DFT results

Na$_{2}$CePa$_{2}$Se$_{6}$ [C2/m] by r2SCAN+rVV10 → E$_{hull}$ 73 meV per atom, cohesive energy 4.98 eV/atom, density 5.87 g cm⁻³, SOC-corrected formation energy -1.656 eV/atom
Ra2LuAmO6 [Fm-3m] by r2SCAN → E$_{hull}$ 0.0 meV per atom, cohesive energy 5.81 eV/atom, density 9.82 g cm⁻³, SOC-corrected formation energy -3.204 eV/atom
GeRuS [Pmn21] by r2SCAN → E$_{hull}$ 20 meV per atom, cohesive energy 4.86 eV/atom, density 7.15 g cm⁻³
TlHfTaO$_{6}$ [P4$_{2}$nm] by r2SCAN → E$_{hull}$ 50 meV per atom, cohesive energy 6.37 eV/atom, density 9.45 g cm⁻³, SOC-corrected formation energy -2.639 eV/atom
Pb2MgTeO8 [Cmmm] by r2SCAN → E$_{hull}$ 32 meV per atom, cohesive energy 4.04 eV/atom, density 7.61 g cm⁻³, SOC-corrected formation energy -1.296 eV/atom
Ba2VO(PO4)2 [C2/c] by r2SCAN+U → E$_{hull}$ 0.0 meV per atom, density 4.12 g cm⁻³
Sr$_{4}$O$_{3}$F$_{2}$ [C2/m] by r2SCAN → E$_{hull}$ 81 meV per atom, cohesive energy 5.26 eV/atom, density 4.25 g cm⁻³
Cs$_{3}$CaMg$_{2}$Cl$_{9}$ [P$\bar{3}$m1] by r2SCAN+rVV10 → E$_{hull}$ 6 meV per atom, cohesive energy 3.79 eV/atom, density 3.28 g cm⁻³
C$_{13}$H$_{14}$Cl$_{2}$CoN$_{2}$ [P2$_{1}$/m] by r2SCAN+rVV10 → E$_{hull}$ 167 meV per atom, cohesive energy 4.85 eV/atom, density 1.66 g cm⁻³
CdPdF$_{4}$ [I4/mcm] by r2SCAN → E$_{hull}$ 25 meV per atom, cohesive energy 3.38 eV/atom, density 6.24 g cm⁻³
Sr2PtTiO6 [P21/c] by r2SCAN → E$_{hull}$ 0.0 meV per atom, cohesive energy 5.69 eV/atom, density 7.06 g cm⁻³, SOC-corrected formation energy -2.604 eV/atom
BaCeCl$_{5}$ [C2/c] by r2SCAN+U → E$_{hull}$ 3 meV per atom, density 3.94 g cm⁻³